First-principles data

Q: What does HSE give for a pair made of the Ga vacancy and O-site N in β-gallium oxide (C2/m) (remark: N_O–v_Ga can rearrange into a lower defect; shallow levels aren't counted)?
A: The maximum stable defect charge q is 4 e.

Q: What does HSE give for a pair made of a H interstitial and Hf-site Y in hafnon (hafnium silicate) (remark: shallow levels aren't counted)?
A: The maximum stable defect charge q is 1 e and the min. stable charge state is -2 e.

Q: What does HSE give for a pair made of a H interstitial and the In vacancy in monoclinic IGZO (P2/m) (an ordered alloy) (remark: v_In–H_i(+2) can rearrange into a lower defect; the host may rearrange around v_In–H_i(+2); shallow levels aren't counted)?
A: The maximum stable defect charge q is 2 e.

Task: estimate the HSE result for a pair made of the Mo vacancy and S-site Cl in 2H-molybdenum disulfide (P63/mmc) (remark: shallow levels aren't counted).
Answer: maximum stable defect charge q 0 e